Computed values

Fm-3m HfN(100) on I41md NbAs(001) | r²SCAN+rVV10 | shortest nearest-neighbour distance across the interface: 2.70 Å
RhSbAs (P2₁/c), Sb vacancy, growth conditions giving the lowest defect formation energy | r²SCAN with HSE06 band edges | ΔHf (EF = E_VBM + Eg/2): 2.77 eV
AlSnSe (R3̄m), n-type conduction | HSE06 + SOC | peak τ-scaled power factor σS²/τ at 300 K: 19 ×10¹⁰ W/(m K² s) | peak τ-scaled power factor σS²/τ at 600 K: 33 ×10¹⁰ W/(m K² s) | peak τ-scaled power factor σS²/τ at 900 K: 46 ×10¹⁰ W/(m K² s)
Ni0.625Zn0.375TiO3 (R-3), random alloy | r²SCAN+U | average Ni–O bond length: 2.08 Å | average Zn–O bond length: 2.12 Å
Sn₄Sb₂TeSe (Fmm2) | r²SCAN+rVV10 | interband imaginary permittivity ε″ at 3 eV: 12 | interband imaginary permittivity ε″ at 5 eV: 3.2
cubic BaRuO₃ | LDA (VWN) | spin polarisation near the Fermi level: 2.34 %
AuZnSb₂ (Cm) | DFT-r2SCAN | unscreened Drude plasma energy: 5.43 eV | minimum unscreened plasma energy over polarizations: 3.76 eV | ħω of the lowest plasmon: 13.77 eV | localized surface plasmon resonance quality factor −ε1/ε2 at 633 nm: 0.39 | solar-weighted absorptance of an optically thick sample: 37 %
Ag5Zn2Al2 (P-1) | DFT-r2SCAN | lightness in the CIE L*a*b* color space: 86 | a* value: 1 | b* value: 2 | colour coordinate C* (CIELAB): 2
CrUSe₃ (Pnma) | DFT-r2SCAN | Cr 3d partial density of states at the Fermi level per eV per Cr atom: 0.35 | U 6d partial density of states at the Fermi level per eV per U atom: 0.10 | U 5f partial density of states at the Fermi level per eV per U atom: 1.43 | Se 4p partial density of states at the Fermi level per eV per Se atom: 0.12
FeCoSi₄ (R3̄m) | DFT-r2SCAN | ρ_calc: 4.96 g/cm³ | energy relative to competing phases: 103 meV/atom | cohesive energy: 4.92 eV atom⁻¹ | D(EF): 0.52 per eV per atom
SrAu₄GaAl₈ (P4mm) | DFT-r2SCAN | modulus of rigidity: 44.1 GPa | modulus of elasticity: 115 GPa | Poisson's ratio: 0.31 | ρ_calc: 7.22 g/cm³ | bulk modulus under hydrostatic loading: 99.1 GPa | AU: 0.29
Ti2Ag (I4/mmm) | DFT-r2SCAN | lowest zone-center optical phonon frequency (negative if imaginary): 129.8 cm-1
Zr₇Pd₃ (P6₃mc) | DFT-r2SCAN | Zr 4d partial density of states at the Fermi level per eV per Zr atom: 1.06 | Pd 4d partial density of states at the Fermi level per eV per Pd atom: 0.15
Na₂InMoF₈ (Cmmm) | r²SCAN+U shifted to the HSE06 gap | real part of the refractive index for E ∥ a at 589 nm: 1.52 | index of refraction along b at a wavelength of 589 nm: 1.47 | nc(589 nm): 1.52
Ru₂VGa (P4/mmm) | DFT-r2SCAN | bulk modulus K: 252 GPa
YFeRuGe₂ (I4̄m2) | r²SCAN + SOC | orbital moment per Fe atom for M ∥ [1 0 −0.01]: 0.071 Bohr magnetons